Simulation summary

r²SCAN gives Y4LaAs5 (No. 166) a conventional cell volume (hexagonal axes) of 770.3 Å³ and a number of atoms in the cell of 30.
HSE predicts that MoPt2-type Pt2W has a conventional cell volume of 90.10 Å³ and a number of formula units Z of 2.